DFT results

According to GGA-PBEsol, Ni₂N [P4/mmm, no. 123] has a phonon-limited resistivity at 300 K along the best direction of 31.64 μΩ cm, a ratio of the highest to the lowest resistivity by direction of 1.68, a phonon-limited resistivity at 77 K by Ziman's formula of 6.71 μΩ cm, a rise of the phonon-limited resistivity with temperature at 300 K of 0.385 % per K, a Drude lifetime of the electrons at 300 K of 4.6 fs and a plasma energy in PBEsol of 4.96 eV.

At the r²SCAN level, Nb₃Mo₃Ge₂ [R32, no. 155] (spin-orbit: if heavy) shows a phonon-limited resistivity at 300 K along the best direction of 48.73 μΩ cm, a ratio of the highest to the lowest resistivity by direction of 1.05, a phonon-limited resistivity at 77 K by Ziman's formula in r2SCAN, with any correction for spin-orbit coupling of 5.86 μΩ cm, a rise of the phonon-limited resistivity with temperature at 300 K in r2SCAN, with any correction for spin-orbit coupling of 0.378 % per K, a Drude lifetime of the electrons at 300 K in r2SCAN, with any correction for spin-orbit coupling of 9.8 fs and a plasma energy in r2SCAN, with any correction for spin-orbit coupling of 3.15 eV.

At the GGA-PBEsol level, Ti5C3As2 [R-3m] shows a phonon-limited resistivity at 300 K along the best direction of 30.19 μΩ cm, a ratio of the highest to the lowest resistivity by direction of 1.05, a phonon-limited resistivity at 77 K by Ziman's formula of 2.86 μΩ cm, a rise of the phonon-limited resistivity with temperature at 300 K of 0.432 % per K, a Drude lifetime of the electrons at 300 K of 10.1 fs and a plasma energy in PBEsol of 3.95 eV.